compound	space group	theory	atomic volume [Å³ per atom]
Tl3CeF6	P21/c	r2SCAN+U	21
C1 V1 Zn1	No. 2	DFT (r2SCAN)	12